Calculated properties

With r²SCAN+rVV10, we obtain for sodium lithium neptunium bromide (Na2LiNpBr6) (R3) a magnetic moment per atom of 0.40 μB per atom.
With DFT (r2SCAN), we obtain for LaAg2Sn2 (P4/nmm) a lanthanum 5d density of states at the Fermi energy per eV per lanthanum atom of 0.70, a lanthanum 4f density of states at the Fermi energy per eV per lanthanum atom of 0.13, a silver 4d density of states at the Fermi energy per eV per silver atom of 0.085, a tin 5s density of states at the Fermi energy per eV per tin atom of 0.052 and a tin 5p density of states at the Fermi energy per eV per tin atom of 0.48.
With r²SCAN+rVV10 shifted to the HSE06 gap, we obtain for calcium lanthanum silver selenide (Ca2LaAgSe4) (P2/m) a RI (long-wavelength limit) of 2.48, an electronic dielectric constant of 6.14, an optical constant n at 589 nm of 2.66, a double refraction at long wavelengths of 0.051, an optical birefringence at 589 nm of 0.058 and an absorption threshold for vertical transitions at α = 1 μm⁻¹ of 2.90 eV.
Calculations on substitutional Ge on the P site in alpha-FeP4 (P2_1/c) (on the 4e position, fractional coordinates 0.07, 0.72, 0.86) with r²SCAN with HSE06 band edges yield a ZPL energy for electron capture by the 0 charge state of 1.23 eV, a Franck–Condon shift for electron capture at charge 0 of 0.32 eV, a mean phonon energy Eph for capture of an electron by the 0 charge state of 37 meV, a lower-bound estimate of the Huang–Rhys parameter S for electron trapping in charge state 0 of 8.4, a classical barrier for electron capture by multiphonon emission at a center of charge 0 of 0.66 eV and a luminescence peak if a centre of charge 0 captures an electron radiatively of 0.91 eV.
With DFT (r2SCAN), we obtain for titanium cobalt nickel phosphide (Ti4CoNiP2) (Pm) a real part ε1 of the complex permittivity for 633 nm light of 4.1 and an imaginary permittivity ε″ at 633 nm of 19.
Calculations on cobalt silicide (Co9Si) (R-3m) (double counting: fixed, bands: pbesol, kelvin: 600) with PBEsol+DMFT at 600 K with a fixed double counting, paramagnetic yield a DMFT spectral gap in the paramagnetic state of 0.0 eV, a mass renormalisation factor within DMFT of 3.43, a DMFT-calculated electronic heat capacity coefficient per f.u. of 356.8 mJ/(mol K²), a maximum persistent local moment μ_loc (one Cartesian component, paramagnetic DMFT) of 1.36 μ_B and a maximum instantaneous local moment along a single axis (DMFT) of 1.78 μ_B.
Calculations on Ba6As2SeS (P2_1/c) with r²SCAN+rVV10 shifted to the HSE06 gap yield a calculated optical absorption onset relative to Eg of 0.16 eV, an absorption threshold for vertical transitions at α = 10 μm⁻¹ of 0.73 eV, a direct-transition absorption coefficient α(589 nm) of 9.1 per μm and a η_max of an ideal 0.5 μm thick solar cell (direct transitions only) of 9.8 %.
With AM05, we obtain for MgPtGa3 (I4mm) a mean density of states in a window of roughly ±0.2 eV centred on EF of 0.332 states/eV per atom.
With DFT (r2SCAN), we obtain for zirconium iron phosphide (ZrFeP) (P4/nmm) a zirconium 4d density of states at the Fermi energy per eV per zirconium atom of 0.37, an iron 3d density of states at the Fermi energy per eV per iron atom of 0.32 and a phosphorus 3p density of states at the Fermi energy per eV per phosphorus atom of 0.060.
Calculations on M'-type ErTaO4 with DFT (r2SCAN) yield a root-mean-square displacement of erbium atoms along a at 298 K of 0.060 Å, a b-axis RMS displacement of Er at 298 K of 0.063 Å, a root mean square atomic displacement (Er, ∥ c, 298 K) of 0.061 Å, a root-mean-square displacement of tantalum atoms along a at 298 K of 0.055 Å, a b-axis RMS displacement of Ta at 298 K of 0.058 Å and a root mean square atomic displacement (Ta, ∥ c, 298 K) of 0.052 Å.
With OFR2, we obtain for Ge substituting for As in Cu3AsSSe3 (Cm) (1 in 4) a mean density of states in a window of roughly ±0.4 eV centred on EF of 0.388 states/eV per atom.
Calculations on intermetallic SrPtBi2 (Cmmm) with r²SCAN+rVV10 yield a density of states at the Fermi level of 0.17 per eV per atom.